crystal; space group; functional; result
orthorhombic Ti4N3; Cmmm, no. 65; r2SCAN-L; "cell volume 150.8 Å³; number of formula units Z 2; volume per atom 10.77 Å³"
orthorhombic MgGeF4; Amm2, no. 38; DFT-r2SCAN; "cell volume 142.8 Å³; number of formula units Z 2"
cubic holmium dodecaboride; Fm-3m, no. 225; DFT-r2SCAN; "cell volume 417.6 Å³; number of formula units Z 4; volume per atom 8.030 Å³"
SnF4; C2/c; vdW-DF-cx; "cell volume 230.8 Å³; number of atoms in the cell 20; volume per atom 11.54 Å³"
tetragonal Pd3NiNb4Ta4; I4mm, no. 107; DFT-r2SCAN; cell volume (Z = 2) 397.7 Å³
rhombohedral Na2CsAs; R-3m, no. 166; DFT-HSE06; "cell volume (hexagonal axes) 415.1 Å³; number of formula units Z 3"
hexagonal Ba3Na3SbAs2; P-62m, no. 189; r2SCAN+rVV10; cell volume (Z = 1) 281.3 Å³
NiAs-type ZrTe; P63/mmc; PET-OMat-S (machine-learned potential); cell volume (Z = 2) 96.21 Å³
rocksalt hafnium carbide; -; DFT-PBE; "cell volume 99.83 Å³; number of atoms in the cell 8; volume per atom 12.48 Å³"
tetragonal RuMn4Nb5; P4/mmm, no. 123; SCAN+rVV10; cell volume (Z = 1) 143.6 Å³
orthorhombic Ru3CoMo4W2; Amm2, no. 38; DFT-PBEsol; cell volume (20 atoms) 290.7 Å³
Zr4Ir4Si7; I4/mmm; DFT-r2SCAN; "cell volume 937.2 Å³; number of formula units Z 4; volume per atom 15.62 Å³"
trigonal TaHS; P-3m1, no. 164; DFT-r2SCAN; "cell volume 82.92 Å³; number of formula units Z 2; volume per atom 13.82 Å³"
monoclinic NbS2Cl2; C2/m, no. 12; DFT-r2SCAN; "cell volume 460.4 Å³; number of formula units Z 4"
BaPt3Cu2; P6/mmm; PET-OMAD-S (machine-learned potential); cell volume (Z = 1) 105.9 Å³
orthorhombic titanium dioxide; Pmmn, no. 59; HSE06+D3; cell volume (6 atoms) 64.08 Å³
CuAgIn2; Imm2; DFT-r2SCAN; "cell volume 157.2 Å³; number of formula units Z 2"
monoclinic ordered Mg0.4Zn0.6O; C2, no. 5; AM05; cell volume (20 atoms) 238.1 Å³
rhombohedral Hf2GeSeS4; R3m, no. 160; DFT-r2SCAN; "cell volume (hexagonal axes) 590.9 Å³; number of atoms in the cell 24"
monoclinic ordered Hf0.5Zr0.25Ti0.25Se2; P2, no. 3; rev-vdW-DF2; cell volume (12 atoms) 289.0 Å³
orthorhombic In3GaN4; Pmn21, no. 31; DFT-r2SCAN; "cell volume 230.7 Å³; number of formula units Z 2"
hexagonal CoHf6Te2; P-62m, no. 189; DFT-r2SCAN; "cell volume (9 atoms) 182.8 Å³; volume per atom 20.31 Å³"
trigonal Ge5Si; P3m1, no. 156; rev-vdW-DF2; "cell volume 140.8 Å³; number of formula units Z 1"
monoclinic potassium aurate; C2/m, no. 12; DFT-PBEsol; "cell volume 132.0 Å³; number of formula units Z 2; volume per atom 16.50 Å³"